DFT results

formula	symmetry	system	theory	remark	result
CuGaTe2(110)/LiAlSi(110) stack	-	-	r²SCAN+rVV10 with HSE06 band edges	-	valence band lineup (film measured from the substrate) -0.42 eV; conduction band lineup (film measured from the substrate) 0.32 eV
Bi2O2Se(103)/SrTiO3(110) stack	-	-	r²SCAN+rVV10 with HSE06 band edges	-	valence band lineup (film measured from the substrate) 1.68 eV
orthorhombic YPtSi2	Cmcm, no. 63	-	r2SCAN	metallic, and in good metals electrons carry most of the heat	Pugh ratio (K/G) 2.52; longitudinal sound velocity vL 5.17 km s⁻¹; transverse elastic wave velocity vt 2.63 km s⁻¹; mean sound velocity vm 2.95 km s⁻¹; Debye temperature 335 K; minimum phonon thermal conductivity 0.84 W/m·K
tetragonal Y2Pt3AlGe4	P-4m2, no. 115	lead atom occupying a germanium lattice site (site 3 of 3), 1 in every 16 substituted	r²SCAN+SOC	doubtful: it includes the strain energy of another functional's geometry	energy of substitution 1.42 eV